First-principles data

AgHg2InSe4 (No. 8), temperature: 300 by Boltzmann equation in PET-MAD, on a structure that the potential relaxed and DFT didn't => average phonon linewidth as a percentage of frequency at 300 K from a BTE calculation with a machine learning potential (MLP) 15.34 %